Computed values

FePtNi2 (P2/m, No. 10) was studied in SevenNet-0 (machine-learned potential), where its cell volume V (4 atoms) equals 49.73 Å³.

Within r2SCAN+SOC, Lu2ZrN3 (P-3m1, No. 164) is found to have a conventional cell volume (6 atoms) of 76.40 Å³ and a volume per atom of 12.73 Å³.

Within vdW-DF-cx, antifluorite K2Se (Fm-3m) is found to have a volume of the conventional unit cell of 448.7 Å³ and a number of atoms in the cell of 12.

Within DFT-HSE06, Zn2Be3Si5N10 (Pna21) is found to have a volume of the unit cell (80 atoms) of 727.2 Å³ and a volume per atom of 9.090 Å³.

Au3Ag5 (I-4m2, No. 119) was studied in EAM (force field), where its conventional cell volume equals 268.6 Å³ and its number of atoms in the cell equals 16.

Within r2SCAN+rVV10, iridium sesquiselenide (Ir2Se3) (R-3m, No. 166) is found to have a cell volume V (hexagonal axes, 30 atoms) of 599.8 Å³.

Within SevenNet-l3i5 (machine-learned potential), ZrFeP (P-62m, No. 189) is found to have a unit cell volume (Z = 3) of 128.0 Å³.

Ga4Se3S (P3m1, No. 156) was studied in r2SCAN+D3(BJ), where its unit cell volume equals 379.6 Å³ and its number of atoms in the cell equals 16.

rutile tin(IV) oxide was studied in r2SCAN+rVV10, where its cell volume (6 atoms) equals 72.00 Å³ and its volume per atom equals 12.00 Å³.

Within DFT-PBEsol, LaCoNiGa5 (C2/c, No. 15) is found to have a cell volume V of 526.9 Å³ and a number of formula units Z of 4.

Within WC, ScCr2 (P63/mmc, No. 194) is found to have a cell volume V of 172.4 Å³ and a number of atoms in the cell of 12.

Within DFT-PBE, MoZrN2 (P-6m2, No. 187) is found to have a cell volume V (Z = 1) of 44.05 Å³.

Within DFT-PBEsol, Mg3TaIr4 (P4/mmm, No. 123) is found to have a cell volume V (8 atoms) of 118.9 Å³ and a volume per atom of 14.86 Å³.

Within DFT-PBEsol, Ba3TaNbTiO9 (P3m1, No. 156) is found to have a unit cell volume (Z = 1) of 198.3 Å³.

Fe3Co2Ni7 (Pmmm) was studied in EAM (force field), where its volume of the conventional unit cell (Z = 1) equals 133.6 Å³ and its volume per atom equals 11.13 Å³.

ZrRh2Cu (P4/mmm) was studied in PET-OMat-S (machine-learned potential), where its unit cell volume (4 atoms) equals 60.25 Å³.

Ba3AlO4F (I4/mcm, No. 140) was studied in SevenNet-l3i5 (machine-learned potential), where its volume of the unit cell (Z = 4) equals 625.7 Å³.

Within DFT-r2SCAN, Ba2MgH6 (P-3m1, No. 164) is found to have a unit cell volume of 126.8 Å³ and a number of atoms in the cell of 9.

Within PET-OMAD-S (machine-learned potential), W2AlInS8 (Cm) is found to have a unit cell volume (24 atoms) of 456.0 Å³.

In2GaAsBi2 (Imm2, No. 44) was studied in DFT-r2SCAN, where its unit-cell volume equals 392.3 Å³ and its number of atoms in the cell equals 12.

Within DFT-r2SCAN, Li2CeN2 (P-3m1, No. 164) is found to have a cell volume V of 60.20 Å³, a number of atoms in the cell of 5 and a volume per atom of 12.04 Å³.

Within PET-OMAD-S+D3(BJ) (machine-learned potential), GaAl3As2P2 (Pm, No. 6) is found to have a cell volume V of 167.7 Å³, a number of formula units Z of 1 and a volume per atom of 20.97 Å³.

Within PET-OMat-S (machine-learned potential), TiMoSi (P-62m) is found to have a cell volume V (9 atoms) of 136.5 Å³ and a volume per atom of 15.16 Å³.

Al3PAs2 (P3m1) was studied in DFT-PBE, where its unit cell volume (6 atoms) equals 136.0 Å³.